Ir2GeSi (Fm-3m) was studied in PBEsol, where its unit cell volume (16 atoms) equals 220.6 Å³ and its volume per atom equals 13.78 Å³.